{"formula": "GdScVB₆", "sg": "Pmma, #51", "xc": "PBE", "total magnetic moment [μB per formula unit]": 0.00}
{"formula": "Li₃BaCd", "sg": "Cm, #8", "xc": "r2SCAN", "magnetic moment per formula unit [μB]": 0.29}
{"formula": "La₇In₃N₂", "sg": "Cmmm, #65", "xc": "r²SCAN+rVV10", "net moment [μB/formula unit]": 0.00}
{"formula": "K3Nd(PO4)2", "sg": "P21/m", "xc": "r²SCAN+rVV10", "remark": "4f moments left out", "net magnetic moment [μB/formula unit]": 0.00}
{"formula": "Pb2CoZnO4", "sg": "P4/mmm", "xc": "PBEsol", "remark": "another spin order may be lower", "total magnetic moment per formula unit [μB]": 1.98}
{"formula": "aurous bromide (AuBr)", "sg": "P4₂/ncm, #138", "xc": "rev-vdW-DF2", "net moment [μB/formula unit]": 0.00}
{"formula": "Sr₂MnCu₂N", "sg": "Cmmm, #65", "xc": "r2SCAN", "total magnetic moment per formula unit [μB]": 0.00}
{"formula": "ScPt₂Ni", "sg": "Cmmm, #65", "xc": "HSE06", "remark": "another spin order may be lower", "net moment per formula unit [μB]": 0.79}